DFT results

NaGaCr4S8 in F-43m was studied in r2SCAN, where its mean Bader charge (Na) equals 0.83 e, its mean Bader charge (Ga) equals 1.31 e, its mean Bader charge (Cr) equals 1.41 e and its mean Bader charge (S) equals -0.97 e. NbZnI4 in C2/m was studied in PET-MAD-S 1.6 (machine-learned potential) (remark: doubtful: it includes the strain energy of another functional's geometry), where its formation energy equals -0.53 eV per atom. Within r2SCAN, the (110) surface of Tb2Cu2In in P4/mbm (ending in Tb over 2 In and, on the other side, ending in Cu over Tb2Cu2) is found to have a mean surface energy of 1.34 J/m² and a mean tensile surface stress averaged over directions of 1.0 N/m. Sr2FeTaO6 in P4/mmm (+2% biaxial strain in the (001) plane) was studied in LAK, where its magnetic moment equals 0.50 μB per atom. MgCd3S4 in P-43m was studied in r2SCAN+rVV10, where its density equals 4.17 g/cm³, its energy above competing phases equals 17 meV/atom and its cohesive energy equals 3.26 eV/atom. CaAg2Sn3 in P6/mmm (in the BaAg2Sn3 lattice) was studied in BLYP (remark: without LO-TO splitting), where its highest zone-center phonon equals 134 cm⁻¹. RuAsP in P2/m (evaluated at temperature T = 600 K) was studied in r2SCAN, where its lattice thermal conductivity (a) equals 13 W/(m K), its lattice thermal conductivity (b) equals 14 W/(m K) and its lattice thermal conductivity (c) equals 13 W/(m K). Within HSE06+TS, Ge2As2Se5 in P-3m1 (scheme: MBD-FI, parts: layers) is found to have an exfoliation energy in HSE06+TS of 13.9 meV/Å². Within r2SCAN+rVV10, non-crystalline In6Sb13Se81 (at.%) (remark: a learned potential made the glass; its conductivities tend to be high) is found to have a Cahill-Pohl minimum thermal conductivity at 300 K of 0.26 W/(m K), a Cahill-Pohl minimum thermal conductivity at high temperature of 0.26 W/(m K), a longitudinal speed of sound of 2.17 km/s and a transverse speed of sound of 1.17 km/s. A sheet of In3Ga3SeTe5 in Cm (1 layer) was studied in r2SCAN+D4, where its formation energy equals -0.40 eV per atom. Ta4CoB in P4/mcc was studied in r2SCAN, where its resistivity times mean free path along worst axis equals 19.1 ×10⁻¹⁶ Ω m². Within r2SCAN+U, LiVO(PO4)·2H2O in Cmce is found to have a quadrupole coupling size (V) of 10.3 MHz, a highest NQR line (V) of 2.22 MHz, a field gradient Vzz (P) of 0.65 ×10²¹ V/m² and a field gradient's asymmetry (P) of 0.99. La6RuIrPt2 in R3 was studied in r2SCAN, where its interband ε2 (0.5 eV) equals 51, its interband ε2 (0.75 eV) equals 38, its interband ε2 (1 eV) equals 32, its interband ε2 (1.25 eV) equals 28, its interband ε2 (1.5 eV) equals 22 and its interband ε2 (2 eV) equals 16. the antifluorite Na2Te (110)/hexagonal Mg3BN3 (10-10) interface was studied in r2SCAN+rVV10, where its work of separation equals 0.890 J/m², its shortest distance across equals 2.42 Å and its interface dipole equals 0.567 eV. Within r2SCAN, Y2MoRu5B2 in P4/mbm is found to have an interband ε2 (3 eV) of 23 and an interband ε2 (5 eV) of 11. Fe16SiC4 in C2/m was studied in r2SCAN, where its states at the Fermi level equals 0.51 per eV per atom. Within r2SCAN+rVV10, CsBiBeCl6 in P3 is found to have an energy above hull of 86 meV/atom, a cohesive energy of 3.28 eV/atom, a density of 3.51 g/cm³ and a formation energy with spin-orbit coupling of -1.568 eV/atom. The Ca vacancy (VCa) in Ca2GeO4 in Pnma (crystallographic site 4a located at 0, 0, 0) was studied in r2SCAN with HSE06 band edges (remark: further charges may be stable), where its zero phonon line (electron capture at charge -1) equals 3.06 eV, its relaxation energy (electron capture at charge -1) equals 1.17 eV, its mean phonon energy (electron capture at charge -1) equals 57 meV, its lower bound on the Huang Rhys factor (electron capture at charge -1) equals 20.7, its classical barrier to nonradiative capture (electron capture at charge -1) equals 0.76 eV and its emission peak if radiative (electron capture at charge -1) equals 1.89 eV. Ca2CuAu in P21/m was studied in r2SCAN, where its states at the Fermi level per eV per atom of its element (Ca 3d) equals 0.52, its states at the Fermi level per eV per atom of its element (Cu 3d) equals 0.058 and its states at the Fermi level per eV per atom of its element (Au 5d) equals 0.050. Cu8Sn in I4/mmm was studied in HSE06, where its calculated band gap equals 0.00 eV. AlGaF6 in R-3 was studied in r2SCAN, where its static dielectric constant equals 5.4. Within r2SCAN, PrBO3 in Pnma is found to have a vibrational free energy (50 K) of 92 meV/atom, a vibrational free energy (100 K) of 91 meV/atom, a vibrational free energy (200 K) of 82 meV/atom, a vibrational free energy (298 K) of 67 meV/atom, a vibrational free energy (600 K) of -11 meV/atom and a vibrational free energy (1000 K) of -166 meV/atom. Within vdW-DF-C09, C4H12CuN2O6 in C2/c is found to have a largest spin moment on one atom of 0.564 μB. Within r2SCAN+U, RbVF4·2H2O in C2/c is found to have a bulk over shear modulus of 2.32, a longitudinal sound speed of 3.66 km/s, a transverse sound speed of 1.92 km/s, a mean sound speed of 2.14 km/s, a Debye temperature of 281 K and a minimum lattice thermal conductivity of 0.81 W/(m K). Within r2SCAN, MoCrNi14 in P4/mmm is found to have a field gradient Vzz (Mo) of 0.68 ×10²¹ V/m², a field gradient's asymmetry (Mo) of 0.00, a quadrupole coupling size (Mo) of 0.363 MHz, a highest NQR line (Mo) of 0.109 MHz, a field gradient Vzz (Cr) of 0.04 ×10²¹ V/m² and a field gradient's asymmetry (Cr) of 0.00. HfZrAsP in P63mc was studied in r2SCAN, where its elastic constant (C11) equals 216 GPa, its elastic constant (C12) equals 90.4 GPa, its elastic constant (C13) equals 99.2 GPa, its elastic constant (C33) equals 250 GPa and its elastic constant (C44) equals 127 GPa. LaNi4Zn8 in I4/mmm was studied in r2SCAN, where its volume equals 14.2 Å³ per atom. Within r2SCAN, Ag2Pt3O8 in C2/m (remark: without LO-TO splitting) is found to have a highest zone-center phonon of 625 cm⁻¹. Within r2SCAN, MgMnRu2C in P4/mmm is found to have a log moment slope with log volume of 1.29 and a hydrostatic bulk modulus of 182 GPa. non-crystalline As18Sb22Se60 (at.%) was studied in r2SCAN+rVV10 (remark: a learned potential made the glass), where its density equals 4.89 g/cm³. Within PBEsol, WMoO6 in R3m (under uniaxial strain of +2% in the [0001] direction) is found to have an energy relative to the unstrained cell of 2.519 meV/atom and a uniaxial stress, positive in tension of 2.894 GPa. Na2AgYCl6 in R3 was studied in HSE06, where its calculated band gap equals 5.30 eV.